According to r2SCAN, La9Al3N2 [P-3m1] has an energy above the convex hull of 44 meV per atom, an atomization energy per atom of 4.64 eV per atom, a DOS at the Fermi level of 0.60 per eV per atom, a bare electronic specific heat coefficient γ of 19.9 mJ/(mol K²) and a calculated density of 5.77 g cm⁻³.